Computed values

When WFe₃Al₂ [P4/mmm] is calculated with DFT-r2SCAN, the states at the Fermi level is 0.49 per eV per atom.